{"formula": "BaMoF6 (barium molybdenum fluoride)", "sg": "P-1", "xc": "r2SCAN+U", "elastic constant C24 [GPa]": 0.6, "elastic constant C25 [GPa]": 6.0, "elastic constant C26 [GPa]": -0.1, "elastic constant C34 [GPa]": 5.1, "elastic constant C35 [GPa]": 2.0, "elastic constant C36 [GPa]": 6.3}
{"formula": "intermetallic Sc4CoAg", "sg": "F-43m", "xc": "r²SCAN", "elastic constant C11 [GPa]": 117, "elastic constant C12 [GPa]": 59.2, "elastic constant C44 [GPa]": 24.4}
{"formula": "intermetallic Sc4CoPdCu2", "sg": "R-3m", "xc": "r²SCAN", "elastic constant C11 [GPa]": 161, "elastic constant C12 [GPa]": 73.6, "elastic constant C13 [GPa]": 67.7, "elastic constant C33 [GPa]": 161, "elastic constant C44 [GPa]": 40.5, "elastic constant C14 [GPa]": -7.8}
{"formula": "CeB2O4Cl", "sg": "P-1", "xc": "r2SCAN+U", "elastic constant C44 [GPa]": 20.0, "elastic constant C55 [GPa]": 16.6, "elastic constant C66 [GPa]": 49.4, "elastic constant C14 [GPa]": 3.6, "elastic constant C15 [GPa]": -0.6, "elastic constant C16 [GPa]": 6.1}
{"formula": "Sr3Co3N5", "sg": "P-1", "xc": "r²SCAN", "elastic constant C44 [GPa]": 57.5, "elastic constant C55 [GPa]": 47.0, "elastic constant C66 [GPa]": 50.3, "elastic constant C14 [GPa]": -9.1, "elastic constant C15 [GPa]": 6.8, "elastic constant C16 [GPa]": 1.0}
{"formula": "TlErP2Se6", "sg": "P2_1", "xc": "r2SCAN+rVV10", "elastic constant C11 [GPa]": 63.5, "elastic constant C12 [GPa]": 21.2, "elastic constant C13 [GPa]": 18.9, "elastic constant C22 [GPa]": 51.0, "elastic constant C23 [GPa]": 22.5, "elastic constant C33 [GPa]": 37.1}
{"formula": "olivine-type NaEuGeO4", "xc": "r²SCAN", "elastic constant C44 [GPa]": 39.6, "elastic constant C55 [GPa]": 45.7, "elastic constant C66 [GPa]": 41.6}
{"formula": "C7H6CuIN4", "sg": "C2", "xc": "r2SCAN+rVV10", "elastic constant C44 [GPa]": 10.4, "elastic constant C55 [GPa]": 10.3, "elastic constant C66 [GPa]": 13.7, "elastic constant C15 [GPa]": -5.2, "elastic constant C25 [GPa]": 0.5, "elastic constant C35 [GPa]": -7.4}